| compound | space group | theory | result |
|---|---|---|---|
| C14H14CuN8O12 | P-1 | r2SCAN+rVV10 | volume of the unit cell (Z = 1) 461.6 Å³ |
| monoclinic HgCd₄SSe₄ | No. 8 | PET-OMAD-S (machine-learned potential) | volume of the conventional unit cell 551.2 Å³; number of formula units Z 2; volume per atom 27.56 Å³ |